Computed values

Within r²SCAN, the (110) surface of tetragonal Fe8Ga (space group I4/mmm) (remark: on the Fe side of (110), next to Fe) is found to have an activation barrier E_a for H2(ads) dissociation calculated with the r2SCAN functional of 0.04 eV, a r2SCAN dissociative adsorption energy of H2 (adjacent fragments) of -1.53 eV and a H2 dissociation TS energy (r2SCAN) of -0.31 eV.